DFT results

formula, symmetry, method, result
Hf2W3Si4, P21/c, r²SCAN, cell volume (Z = 2) 276.8 Å³
Zr₂CaBaO₆, "Pmm2, No. 25", rigid-ion Morse (force field), conventional cell volume (10 atoms) 144.3 Å³
ZnCa₂Ge, "Pmn2₁, No. 31", r²SCAN, cell volume V 202.3 Å³; number of atoms in the cell 8; volume per atom 25.29 Å³
Sn₂SrCaSe₆, "Imm2, No. 44", AM05, unit cell volume 567.9 Å³; number of atoms in the cell 20
Co₇B₃, "P6₃mc, No. 186", r²SCAN, cell volume V 179.8 Å³; number of formula units Z 2
Pb₃SnGe₂Si₂, "C2, No. 5", r²SCAN, unit cell volume (16 atoms) 475.0 Å³
Nb₂FeNaO₆, "P4/mmm, No. 123", GGA-PBE, cell volume 125.2 Å³; number of atoms in the cell 10; volume per atom 12.52 Å³
HfLu₄Ge₂O₁₂, "P-1, No. 2", HSE, unit cell volume 229.1 Å³; number of atoms in the cell 19
In₂Li₂SiS₆, "Cc, No. 9", HSE, unit-cell volume (Z = 4) 989.1 Å³; volume per atom 22.48 Å³
SiAs₄Se₈, "F-43m, No. 216", r2SCAN+rVV10, conventional cell volume 1299 Å³; number of formula units Z 4
Na₃N, "P6₃/mmc, No. 194", DFT-LDA, conventional cell volume (Z = 2) 121.7 Å³
Si₂P₄O₃F₂, "C2, No. 5", r2SCAN+rVV10, unit cell volume (44 atoms) 811.4 Å³
CuH, "P6₃mc, No. 186", r²SCAN, conventional cell volume (4 atoms) 31.48 Å³
ordered Sc₀.₅Ga₀.₅N, "P3m1, No. 156", MACE-MPA-0 (machine-learned potential), cell volume V 52.35 Å³; number of atoms in the cell 4
NiBa₂P, "R3m, No. 160", PET-OMat-S (machine-learned potential), volume of the conventional unit cell (hexagonal axes) 395.0 Å³; number of formula units Z 3
Rh₂IrTi, "P4/mmm, No. 123", optPBE-vdW, conventional cell volume 57.86 Å³; number of atoms in the cell 4